Ca₂Fe₄Si₃As [Amm2]
functional: r2SCAN
E_form: -0.4 eV per atom